Calculated properties

Within r²SCAN, ScMgCu in P-62m, #189 is found to have a product of resistivity and electron mean free path along the least favourable axis of 17.8 ×10⁻¹⁶ Ω m². Within r2SCAN+rVV10, Cs2Yb2AsP in P4mm, #99 is found to have a product of resistivity and electron mean free path along the least favourable axis of 626 ×10⁻¹⁶ Ω m². Within r²SCAN, Ti2PdN in R3m, #160 is found to have a product of resistivity and electron mean free path along the least favourable axis of 28.6 ×10⁻¹⁶ Ω m² and a transport spin polarization of -16 %. Within r²SCAN, CeEuN2 in R-3m is found to have a product of resistivity and electron mean free path along the least favourable axis of 127 ×10⁻¹⁶ Ω m² and a transport spin polarization of 88 %. Within r²SCAN, La2Au3Al4Si2 in Cmmm, #65 is found to have a product of resistivity and electron mean free path along the least favourable axis of 35.6 ×10⁻¹⁶ Ω m². Within r²SCAN, CaY2HfAs4 in P2/m, #10 is found to have a product of resistivity and electron mean free path along the least favourable axis of 74.8 ×10⁻¹⁶ Ω m². Zr5Mn4Ir in P4/mmm was studied in r²SCAN, where its product of resistivity and electron mean free path along the least favourable axis equals 156 ×10⁻¹⁶ Ω m². YbNi2Ge2 in I4/mmm was studied in r²SCAN, where its product of resistivity and electron mean free path along the least favourable axis equals 11.0 ×10⁻¹⁶ Ω m². Within r²SCAN, CaP5 in P21/m, #11 is found to have a product of resistivity and electron mean free path along the least favourable axis of 158 ×10⁻¹⁶ Ω m². Ba2GaBi4 in I4/mmm, #139 was studied in r2SCAN+rVV10, where its product of resistivity and electron mean free path along the least favourable axis equals 83.9 ×10⁻¹⁶ Ω m². Within r²SCAN, Sr2AgAu3As4 in P-4m2, #115 is found to have a product of resistivity and electron mean free path along the least favourable axis of 44.7 ×10⁻¹⁶ Ω m². Ta5NbSn2 in P-4m2, #115 was studied in r²SCAN, where its product of resistivity and electron mean free path along the least favourable axis equals 11.9 ×10⁻¹⁶ Ω m². Within r²SCAN, Sc3Ni2 in R-3 is found to have a product of resistivity and electron mean free path along the least favourable axis of 26.3 ×10⁻¹⁶ Ω m². Within r²SCAN, Ag2AuSn4 in C2/m, #12 is found to have a product of resistivity and electron mean free path along the least favourable axis of 14.9 ×10⁻¹⁶ Ω m². Within r²SCAN, Ba2Au15In2 in R-3m, #166 is found to have a product of resistivity and electron mean free path along the least favourable axis of 23.4 ×10⁻¹⁶ Ω m². Ba6Sr3Pd in R-3m, #166 was studied in r²SCAN, where its product of resistivity and electron mean free path along the least favourable axis equals 104 ×10⁻¹⁶ Ω m². Within r²SCAN, PdAu4Zn5 in P4/mmm, #123 is found to have a product of resistivity and electron mean free path along the least favourable axis of 10.8 ×10⁻¹⁶ Ω m². Ni2RuPdAl4 in R-3m was studied in r²SCAN, where its product of resistivity and electron mean free path along the least favourable axis equals 18.7 ×10⁻¹⁶ Ω m². ZnPtTaO6 in P42nm, #102 was studied in r²SCAN, where its product of resistivity and electron mean free path along the least favourable axis equals 120 ×10⁻¹⁶ Ω m² and its transport spin polarization equals -93 %. TiV2C2 in Immm, #71 was studied in r²SCAN, where its product of resistivity and electron mean free path along the least favourable axis equals 34.7 ×10⁻¹⁶ Ω m². Y8AuGe3Te4 in R-3m was studied in r2SCAN+rVV10, where its product of resistivity and electron mean free path along the least favourable axis equals 46.3 ×10⁻¹⁶ Ω m². Within r²SCAN, Mg8Au2Ga in C2/m, #12 is found to have a product of resistivity and electron mean free path along the least favourable axis of 15.8 ×10⁻¹⁶ Ω m². MoNiPd4 in P2/m, #10 was studied in r²SCAN, where its product of resistivity and electron mean free path along the least favourable axis equals 21.2 ×10⁻¹⁶ Ω m². Within r²SCAN, SmAu2Al2 in P4/nmm, #129 is found to have a product of resistivity and electron mean free path along the least favourable axis of 18.9 ×10⁻¹⁶ Ω m².